DFT results

Interstitial O in AgAlO2 (space group P63/mmc) was studied in r2SCAN with HSE06 band edges, where its transition level ε(0/-) measured from the VBM equals 2.09 eV, its transition level ε(0/-) measured down from the CBM equals 0.75 eV, its transition level ε(-/2-) measured from the VBM equals 2.35 eV and its transition level ε(-/2-) measured down from the CBM equals 0.49 eV.
Within r2SCAN+rVV10, Rb₂LiPbI₅ (rubidium lithium lead iodide) (space group Cmc2₁, orthorhombic) is found to have a Li-site V_zz of 0.098 ×10²¹ V/m², a quadrupole asymmetry parameter for lithium of 0.35, an abs(C_Q) for Li of 0.094 MHz, a maximum lithium nuclear quadrupole resonance (NQR) frequency of 0.048 MHz, a Pb-site V_zz of -12.7 ×10²¹ V/m² and a quadrupole asymmetry parameter for lead of 0.33.
Within r2SCAN, CrNi4Zn3 (space group P4/mmm) is found to have a fractional change in magnetic moment per fractional change in volume of 1.48 and a B of 164 GPa.
The Nᵢ defect in glassy Si₄₀N₄₀O₂₀ (site-averaged) was studied in HSE06 (remark: this method failed its lab check in oxides; a learned potential made the glass), where its Anderson effective correlation energy U for the 0 charge state equals 0.33 eV and its Anderson effective correlation energy U for the -1 charge state equals 1.87 eV.
Ba2YGaTe5 (space group Cmc21) was studied in HSE06 + spin-orbit coupling, where its undoped thermopower at 600 K with ∇T along a equals -582 μV K⁻¹, its undoped thermopower at 900 K with ∇T along a equals -428 μV K⁻¹, its undoped b-axis Seebeck coefficient at 600 K equals 640 μV K⁻¹, its undoped b-axis Seebeck coefficient at 900 K equals 538 μV K⁻¹, its Seebeck coefficient along c at zero doping and T = 600 K equals -365 μV K⁻¹ and its Seebeck coefficient along c at zero doping and T = 900 K equals -238 μV K⁻¹.
Within PBEsol+U, Co4P4Se3S (space group R3) is found to have a m_e* of 2.52 m₀.
Within r2SCAN, SrPt₂As₂ (strontium platinum arsenide) (space group P4/nmm, tetragonal) is found to have an absorption cross section per particle volume (C_abs/V) for a small sphere immersed in water, 400 to 700 nm of 25 μm²/μm³ and an absorption cross section per particle volume (C_abs/V) for a small sphere immersed in water, 700 to 1350 nm of 6.4 μm²/μm³.
Within r2SCAN, Ca₂Au₃Bi intermetallic (space group Pmm2, orthorhombic) is found to have a CIELAB lightness of 70, an a* of 7, a yellowness (b*) of -1 and a CIELAB chroma C* of 8.
Within r2SCAN+U, MgAl₂VO₆ (magnesium aluminum vanadium oxide) (space group P1, triclinic) is found to have a calculated electronic band gap E_g in the nonpolar reference state of 1.14 eV.
MgHg2Zn2Te5 (space group C222) was studied in PET-OMat-S (machine-learned potential), where its K_0 equals 37 GPa.
Within HSE06, Ca4PBr5 (space group C2/m) is found to have a formation energy per atom of -2.08 eV/atom.
The neutral V_Mg defect in MgY₂Cu₂ intermetallic (space group P4/mbm, tetragonal) (30-atom simulation cell) was studied in HSE06, where its electronic density of states near the Fermi level (within about 0.4 eV) equals 0.718 states/eV per atom.
Within r2SCAN, VAl (space group Cmmm) is found to have a K_0 of 113 GPa.
Within r2SCAN, Cu2ZnSiTe2S2 (space group Fmm2) is found to have a % change in a per 1% change in cell volume of 0.38, an axial strain ε_b (%) at a volume strain of 1% of 0.30 and a Δc/c (%) per 1% ΔV/V of 0.32.
BaZnSnSe₄ (barium zinc tin selenide) (space group Fdd2, orthorhombic) was studied in r2SCAN, where its formation energy per atom equals -1.16 eV/atom.
Within r2SCAN+rVV10 shifted to the HSE06 gap, Rb₂RhCl₄F₂ (space group C2/m, monoclinic) is found to have a calculated onset–gap separation (E_onset − E_gap) of 0.06 eV, a direct-transition absorption onset at α = 10 × 10⁴ cm⁻¹ of 1.90 eV, an α_direct at λ = 589 nm of 2.1 per μm and an ideal solar cell efficiency for a 0.5 μm thick absorber with direct absorption only of 16.8 %.
The Cr_Si defect in zincblende Ge₀.₅Si₀.₅ was studied in r2SCAN with HSE06 band edges (remark: further charges may be stable), where its emission FWHM at room temperature for hole capture in charge state -1 equals 0.20 eV.
Within r2SCAN+rVV10, KUI₆ (potassium uranium iodide) (space group C2/m, monoclinic) is found to have an absolute value of the spin moment μ_S at the U site (SOC included) of 1.29 μ_B.
Within r2SCAN+rVV10 with HSE06 band edges, the Al_Be defect in Hg₂BeTe₃ (mercury beryllium telluride) (space group Cmc2₁, orthorhombic) (growth conditions most conducive to defect formation) is found to have a charge-state +1 formation energy (E_F at the VB maximum) of -0.40 eV, a charge-state 0 formation energy (E_F at the VB maximum) of 0.82 eV and a charge-state -1 formation energy (E_F at the VB maximum) of 2.43 eV.
Within r2SCAN+rVV10, amorphous C80H20 at 2.796 g/cm³ (remark: a learned potential made the glass; the glass is under strong stress) is found to have a cell pressure of 16.6 GPa.
Within r2SCAN, Tl₃AgMg₂F₉ (thallium silver magnesium fluoride) (space group C2/m, monoclinic) is found to have a b-axis electron effective mass of 10 m₀ and a m_e* at 20° from [101] of 15 m₀.
Cs2B2S7 (space group C2/c) was studied in r2SCAN+rVV10, where its m_e* equals 1.20 m₀.
Within r2SCAN, Ti6C2O2N (space group C2/m) is found to have an unscreened Drude ħω_p of 3.57 eV, a smallest principal Drude plasma energy ħω_p of 2.62 eV, a ħω of the lowest plasmon of 13.38 eV, a negative of the ratio of the real to the imaginary part of the permittivity at 633 nm of 0.30, a solar absorptivity of the opaque material of 39 % and a T_lum (film thickness 10 nm) of 29 %.
Zr₂CuGe (zirconium copper germanide) (space group P4/mmm, tetragonal) was studied in HSEsol (remark: without LO-TO splitting), where its maximum zone-center phonon frequency (no LO-TO splitting) equals 271 1/cm.
Within r2SCAN, TaCo₂Al₅ intermetallic (space group I4/mmm, tetragonal) is found to have a Co–Al nearest-neighbor distance of 2.38 Å and a Ta–Al nearest-neighbor distance of 2.75 Å.
Within r2SCAN, LaRuRh₂Ga₄ intermetallic (space group R-3m, rhombohedral) (remark: metallic, and in good metals electrons carry most of the heat) is found to have a Pugh's ductility index (B/G) of 2.05, a longitudinal elastic wave velocity (v_l) of 4.88 km s⁻¹, a transverse wave speed c_T of 2.65 km s⁻¹, a mean sound velocity v_m of 2.96 km s⁻¹, a characteristic Debye temperature Θ of 341 K and a theoretical minimum κ_L of 0.85 W/mK.
ordered Cs₀.₈K₀.₂Br (space group I4/mmm, tetragonal) was studied in r2SCAN+rVV10, where its E_above_hull equals 51 meV/atom, its atomization energy per atom equals 3.14 eV/atom and its ρ_calc equals 3.58 g cm⁻³.
SrLa2ZrO6 (space group R3) was studied in r2SCAN, where its Kurtz–Perry effective second-harmonic generation coefficient d_KP equals 1.29 pm/V, its largest second-harmonic generation d coefficient for all-parallel polarisations equals 1.95 pm/V and its Miller's delta equals 0.044 pm/V.
Cs2PbF6 (space group P-3m1) (at 1.5 GPa) was studied in PBE0, where its volume equals 19.5 A^3/atom.
Within r2SCAN+rVV10 with HSE06 band edges, the Al_Sn defect in kesterite Ag₂ZnSnTe₄ (growth conditions most conducive to defect formation) is found to have a charge-state 0 formation energy (E_F at the VB maximum) of 0.41 eV and a charge-state -1 formation energy (E_F at the VB maximum) of 0.46 eV.
YSc2Ag (space group P4mm) was studied in r2SCAN, where its interband imaginary permittivity ε″ at 0.5 eV equals 51, its interband imaginary permittivity ε″ at 0.75 eV equals 34, its interband imaginary permittivity ε″ at 1 eV equals 29, its interband imaginary permittivity ε″ at 1.25 eV equals 24, its interband imaginary permittivity ε″ at 1.5 eV equals 21 and its interband imaginary permittivity ε″ at 2 eV equals 13.
Within r2SCAN+U, MgIn₂VO₆ (magnesium indium vanadium oxide) (space group P1, triclinic) (at 300 kelvin) is found to have a κ_ph of 7.7 W/mK, a κ_L (isotopically pure) of 7.8 W/mK, a κ_lat (grain size 100 nm) of 4.3 W/mK, a thermal diffusivity due to phonons of 2.7 mm²/s, an isochoric volumetric heat capacity of 2.83 MJ/(m³ K) and a C_v-weighted anharmonic phonon linewidth as % of frequency of 2.1.